Simulation summary

[DFT (PBE)] BaRuSi [P4/nmm]: volume of the unit cell = 175.7 Å³, number of atoms in the cell = 6, volume per atom = 29.29 Å³
[rev-vdW-DF2] CdS2Sn [P4/nmm]: volume of the conventional unit cell = 193.3 Å³, number of formula units Z = 2
[r2SCAN+rVV10] RhIBr2 [C2/m]: cell volume V = 448.5 Å³, number of atoms in the cell = 16
[DFT (PBEsol)] vacancy-ordered double perovskite cesium tin(IV) chloride: unit cell volume (Z = 4) = 1112 Å³
[r2SCAN+rVV10] Br6Fr2TlY [Fm-3m]: unit-cell volume (40 atoms) = 1634 Å³, volume per atom = 40.85 Å³
[DFT (PBE)] LiSe2Sm [I4_1/amd]: cell volume V (Z = 4) = 395.0 Å³
[r2SCAN+rVV10] AlBN2 [P-6m2]: conventional cell volume = 147.1 Å³, number of formula units Z = 3
[r2SCAN+rVV10] Al3CoCuNi [Cmcm]: cell volume (24 atoms) = 290.2 Å³
[r2SCAN meta-GGA] IrCo2Ag [R-3m]: unit cell volume (hexagonal axes) = 322.0 Å³, number of atoms in the cell = 24
[r2SCAN meta-GGA] HfMgZn2 [I4/mmm]: cell volume (16 atoms) = 276.5 Å³
[DFT (PBE)] H62Mg48O147Si34 [Pm]: cell volume V (291 atoms) = 3038 Å³, volume per atom = 10.44 Å³
[AM05] CsLa2O4Rb [P-6m2]: unit cell volume = 161.0 Å³, number of atoms in the cell = 8, volume per atom = 20.13 Å³
[r2SCAN meta-GGA] N5Zr4 [I4/m]: cell volume = 234.9 Å³, number of formula units Z = 2, volume per atom = 13.05 Å³
[HSE06 hybrid DFT] Cu2Lu2S5SeSr2 [Cm]: unit cell volume (24 atoms) = 519.3 Å³
[AM05] Cu4PdZr [F-43m]: conventional cell volume (24 atoms) = 317.9 Å³
[PBE0] AlF6LiNa2 [Fm-3m]: unit cell volume = 429.6 Å³, number of atoms in the cell = 40
[DFT (PBEsol)] Ba2CaPb3O9 [P-3m1]: conventional cell volume (Z = 1) = 231.0 Å³
[GFN1-xTB (tight binding)] SnSi [Pmma]: cell volume V (4 atoms) = 107.6 Å³, volume per atom = 26.91 Å³
[PET-OMat-S (machine-learned potential)] MoCoSi [F-43m]: cell volume V (12 atoms) = 170.6 Å³
[r2SCAN meta-GGA] half-Heusler IrSbZr: cell volume V (Z = 4) = 253.7 Å³
[PET-MAD-S 1.6 (machine-learned potential)] In4Al2PAs5 [P3m1]: cell volume (Z = 1) = 312.8 Å³, volume per atom = 26.07 Å³
[HSEsol] Hf2N6VZr3 [P-62m]: volume of the conventional unit cell = 133.7 Å³, number of atoms in the cell = 12
[SevenNet-l3i5 (machine-learned potential)] Al2CoMn [P4/mmm]: conventional cell volume = 49.34 Å³, number of formula units Z = 1, volume per atom = 12.34 Å³
[r2SCAN meta-GGA] CoPtIr2Ge2Si6 [Pm]: unit cell volume = 182.6 Å³, number of atoms in the cell = 12
[r2SCAN meta-GGA] TaRe4C5 [Amm2]: unit cell volume = 204.0 Å³, number of atoms in the cell = 20
[r2SCAN meta-GGA] B1 hafnium mononitride: unit-cell volume = 91.84 Å³, number of formula units Z = 4
[r2SCAN meta-GGA] MoRh [P4/mmm]: unit cell volume = 28.98 Å³, number of atoms in the cell = 2
[OFR2] Hg2Mg2NiRh [C2]: volume of the conventional unit cell (Z = 2) = 229.7 Å³
[DFT (PBEsol)] In2AlN3 [P3m1]: volume of the conventional unit cell = 82.25 Å³, number of atoms in the cell = 6, volume per atom = 13.71 Å³
[DFT (PBEsol)] AlIn2Zr [I-4m2]: unit cell volume (Z = 2) = 162.7 Å³
[MACE-MPA-0 (machine-learned potential)] AlSiGeNbO8 [I-4m2]: volume of the unit cell (24 atoms) = 252.5 Å³
[rev-vdW-DF2] SeZr [P6_3/mmc]: cell volume = 79.17 Å³, number of formula units Z = 2, volume per atom = 19.79 Å³